{"formula": "hexagonal Mg₇Ga", "sg": "P6̄m2", "xc": "r²SCAN", "cell volume [Å³]": 171.3, "number of atoms in the cell": 8}
{"formula": "L12 YIn₃", "xc": "GGA-PBEsol", "cell volume [Å³]": 94.41, "number of atoms in the cell": 4, "volume per atom [Å³]": 23.60}
{"formula": "tetragonal SrPd₄Te₂", "sg": "P4₂/mnm", "xc": "r²SCAN", "unit-cell volume [Å³]": 287.0, "number of formula units Z": 2}
{"formula": "orthorhombic HgB₂O₃F₂", "sg": "Cmc2₁", "xc": "r2SCAN+rVV10", "unit-cell volume [Å³]": 327.0, "number of atoms in the cell": 32}
{"formula": "trigonal ordered Ga₀.₅Al₀.₅Sb", "sg": "P3m1", "xc": "MS2", "cell volume [Å³]": 115.6, "number of atoms in the cell": 4}
{"formula": "beta-nickel monoaluminide", "xc": "SevenNet-0 (machine-learned potential)", "unit-cell volume (Z = 1) [Å³]": 24.04}
{"formula": "orthorhombic Ba₂PdO₃", "sg": "Immm", "xc": "r²SCAN", "conventional cell volume (Z = 2) [Å³]": 210.0}
{"formula": "Ge3H12GaN", "sg": "R3m", "xc": "rVV10", "unit cell volume (hexagonal axes) [Å³]": 629.6, "number of formula units Z": 3}
{"formula": "Rb3TaSe4", "sg": "I-43m", "xc": "GGA-PBEsol", "unit cell volume (Z = 2) [Å³]": 556.9}
{"formula": "β1-Cu₃Al", "xc": "r²SCAN", "unit-cell volume (Z = 4) [Å³]": 193.3}
{"formula": "tetragonal ordered Hf₀.₂₅Zr₀.₇₅N", "sg": "P4/mmm", "xc": "SevenNet-l3i5 (machine-learned potential)", "conventional cell volume [Å³]": 96.99, "number of atoms in the cell": 8}
{"formula": "CdGeNP", "sg": "P3m1", "xc": "PET-OMat-S (machine-learned potential)", "unit cell volume (4 atoms) [Å³]": 75.04, "volume per atom [Å³]": 18.76}
{"formula": "orthorhombic RuCrO₄", "sg": "Cmmm", "xc": "r2SCAN+rVV10", "remark": "doubtful", "unit cell volume [Å³]": 119.8, "number of formula units Z": 2}
{"formula": "hexagonal CsSrSb", "sg": "P6₃/mmc", "xc": "SCAN+rVV10", "volume of the unit cell [Å³]": 232.6, "number of formula units Z": 2}
{"formula": "NaCrP2S6", "sg": "Fdd2", "xc": "r²SCAN", "volume of the unit cell [Å³]": 1889, "number of formula units Z": 8}
{"formula": "half-Heusler TiPtGe", "sg": "F-43m", "xc": "PET-MAD-S 1.6 (machine-learned potential)", "unit cell volume [Å³]": 210.5, "number of atoms in the cell": 12}
{"formula": "trigonal Ge₂Si", "sg": "P3m1", "xc": "PET-OMat-S (machine-learned potential)", "volume of the conventional unit cell (6 atoms) [Å³]": 135.3, "volume per atom [Å³]": 22.56}
{"formula": "AcPdBiTe", "sg": "P4/nmm", "xc": "GGA-PBE", "unit cell volume (Z = 2) [Å³]": 229.2, "volume per atom [Å³]": 28.65}
{"formula": "rhombohedral Ba₂PdS", "sg": "R3̄m", "xc": "PET-OMat-S (machine-learned potential)", "unit-cell volume (hexagonal axes, 12 atoms) [Å³]": 416.7}
{"formula": "rhombohedral Ti₂NbRu₄Al", "sg": "R3̄m", "xc": "PET-OMat-S (machine-learned potential)", "unit cell volume (hexagonal axes, Z = 3) [Å³]": 354.3}
{"formula": "rhombohedral WPt₃", "sg": "R3̄m", "xc": "GGA-PBEsol", "conventional cell volume (hexagonal axes) [Å³]": 181.5, "number of formula units Z": 3}
{"formula": "monoclinic ordered Sn₀.₂₅Si₀.₇₅", "sg": "P2₁/m", "xc": "r²SCAN", "unit cell volume (8 atoms) [Å³]": 185.9}
{"formula": "tetragonal ScZrZnCd", "sg": "I4/mmm", "xc": "HSE", "cell volume [Å³]": 324.4, "number of atoms in the cell": 16}
{"formula": "orthorhombic WOsPt", "sg": "Ama2", "xc": "r²SCAN", "unit cell volume (Z = 4) [Å³]": 178.7}